DFT results

Task: estimate the r2SCAN meta-GGA result for ordered CaSe$_{0.5}$S$_{0.5}$ (space group R$\bar{3}$m) (T = 600 K).
Answer: phonon frequency below which 50% of the heat is carried 86 cm^-1 and phonon frequency below which 90% of the heat is carried 169 cm^-1

Q: What does r2SCAN meta-GGA give for AgAuS$_4$ (space group P2/c) (T = 300 K)?
A: The phonon frequency below which 50% of the heat is carried is 29 cm^-1 and the phonon frequency below which 90% of the heat is carried is 87 cm^-1.

Q: What does r2SCAN meta-GGA give for calcium pyrotantalate (Ca$_2$Ta$_2$O$_7$) (space group C2/m) (T = 600 K)?
A: The phonon frequency below which 50% of the heat is carried is 47 cm^-1 and the phonon frequency below which 90% of the heat is carried is 256 cm^-1.

Q: What does r2SCAN meta-GGA give for RuGa3 (space group P42/mnm) (at 600 K)?
A: The phonon frequency below which 50% of the heat is carried is 50 cm^-1 and the phonon frequency below which 90% of the heat is carried is 178 cm^-1.

Q: What does r2SCAN+U give for CrSbO$_5$ (space group C2/c) (T = 300 K)?
A: The phonon frequency below which 50% of the heat is carried is 63 cm^-1 and the phonon frequency below which 90% of the heat is carried is 150 cm^-1.

Task: estimate the r2SCAN+rVV10 result for TlGdSe$_2$ (space group R$\bar{3}$m) (T = 600 K).
Answer: phonon frequency below which 50% of the heat is carried 37 cm^-1 and phonon frequency below which 90% of the heat is carried 142 cm^-1

Q: What does r2SCAN meta-GGA give for Ba$_3$MgRh$_2$O$_9$ (space group P6$_3$/mmc) (T = 300 K)?
A: The phonon frequency below which 50% of the heat is carried is 54 cm^-1 and the phonon frequency below which 90% of the heat is carried is 164 cm^-1.

Task: estimate the r2SCAN+U result for Mn$_2$(HPO$_3$)F$_2$ (space group Pnma) (T = 600 K).
Answer: phonon frequency below which 50% of the heat is carried 57 cm^-1 and phonon frequency below which 90% of the heat is carried 189 cm^-1

Task: estimate the r2SCAN+U result for BaMn2O4 (space group P21/m) (at 300 K).
Answer: phonon frequency below which 50% of the heat is carried 99 cm^-1 and phonon frequency below which 90% of the heat is carried 361 cm^-1

Task: estimate the r2SCAN meta-GGA result for chromium (Cr) (space group Im$\bar{3}$m) (T = 600 K).
Answer: phonon frequency below which 50% of the heat is carried 187 cm^-1 and phonon frequency below which 90% of the heat is carried 258 cm^-1

Q: What does r2SCAN meta-GGA give for BaAs$_2$O$_6$ (space group C2/c) (T = 300 K)?
A: The phonon frequency below which 50% of the heat is carried is 62 cm^-1 and the phonon frequency below which 90% of the heat is carried is 325 cm^-1.

Q: What does r2SCAN meta-GGA give for La2YInO6 (space group P21/c) (at 300 K)?
A: The phonon frequency below which 50% of the heat is carried is 48 cm^-1 and the phonon frequency below which 90% of the heat is carried is 194 cm^-1.

Q: What does r2SCAN+U give for Li$_2$CrVO$_4$ (space group C2/m) (T = 600 K)?
A: The phonon frequency below which 50% of the heat is carried is 141 cm^-1 and the phonon frequency below which 90% of the heat is carried is 432 cm^-1.

Task: estimate the r2SCAN meta-GGA result for CsC$_{10}$ (space group Im$\bar{3}$) (T = 600 K).
Answer: phonon frequency below which 50% of the heat is carried 39 cm^-1 and phonon frequency below which 90% of the heat is carried 75 cm^-1

Task: estimate the r2SCAN meta-GGA result for PbZrO$_4$ (space group I4$_1$md) (T = 300 K).
Answer: phonon frequency below which 50% of the heat is carried 65 cm^-1 and phonon frequency below which 90% of the heat is carried 169 cm^-1

Task: estimate the r2SCAN meta-GGA result for magnesium fluoride (MgF$_2$) (space group I4$_1$/amd) (T = 600 K).
Answer: phonon frequency below which 50% of the heat is carried 116 cm^-1 and phonon frequency below which 90% of the heat is carried 312 cm^-1

Task: estimate the r2SCAN meta-GGA result for zinc iodate (Zn(IO$_3$)$_2$) (space group P2$_1$) (T = 600 K).
Answer: phonon frequency below which 50% of the heat is carried 39 cm^-1 and phonon frequency below which 90% of the heat is carried 129 cm^-1

Q: What does r2SCAN+rVV10 give for Ca$_2$LaInSe$_4$ (space group P2/m) (T = 600 K) (remark: These force constants put the top of the spectrum at 230 cm⁻¹, where frozen waves give 243, so the fit is doubtful)?
A: The phonon frequency below which 50% of the heat is carried is 42 cm^-1 and the phonon frequency below which 90% of the heat is carried is 110 cm^-1.

Task: estimate the r2SCAN meta-GGA result for ordered Ba$_{0.75}$Sr$_{2.25}$AlO$_4$F (space group P422) (T = 600 K).
Answer: phonon frequency below which 50% of the heat is carried 57 cm^-1 and phonon frequency below which 90% of the heat is carried 401 cm^-1

Task: estimate the r2SCAN meta-GGA result for NaOsO3 (space group Pnma) (at 300 K).
Answer: phonon frequency below which 50% of the heat is carried 84 cm^-1 and phonon frequency below which 90% of the heat is carried 218 cm^-1

Task: estimate the r2SCAN+rVV10 result for TiP$_2$S$_8$ (space group P$\bar{4}$n2) (T = 300 K).
Answer: phonon frequency below which 50% of the heat is carried 39 cm^-1 and phonon frequency below which 90% of the heat is carried 80 cm^-1

Task: estimate the r2SCAN meta-GGA result for chalcopyrite cadmium silicon arsenide (space group I$\bar{4}$2d) (T = 300 K).
Answer: phonon frequency below which 50% of the heat is carried 31 cm^-1 and phonon frequency below which 90% of the heat is carried 81 cm^-1

Q: What does r2SCAN+rVV10 give for PbFCl-type barium fluorobromide (T = 600 K)?
A: The phonon frequency below which 50% of the heat is carried is 53 cm^-1 and the phonon frequency below which 90% of the heat is carried is 105 cm^-1.